{"formula": "Ruddlesden-Popper Al2La2SrO7", "sg": "I4/mmm", "case": "oxygen-site nitrogen (N_O), atomic position 4e: 0, 0, 0.3", "xc": "DFT-HSE06", "remark": "further charges may be stable", "transition level above valence band (+3/0) [eV]": 1.10, "transition level below conduction band (+3/0) [eV]": 3.28, "transition level above valence band (0/-1) [eV]": 1.81, "transition level below conduction band (0/-1) [eV]": 2.57}
{"formula": "lithium azide", "sg": "C2/m", "xc": "DFT-PBEsol", "highest zone-centre vibration of the computed cell [cm⁻¹]": 2196}
{"formula": "Sr2PdGa3", "sg": "P-6m2", "case": "neutral Pd interstitial, 24-atom cell, from the pure elements", "xc": "DFT (LDA)", "remark": "doubtful: it includes the strain energy of another functional's geometry", "formation energy [eV]": 0.04}
{"formula": "AuBO2", "sg": "P21/c", "xc": "DFT-r2SCAN", "volume [Å³/atom]": 13.9}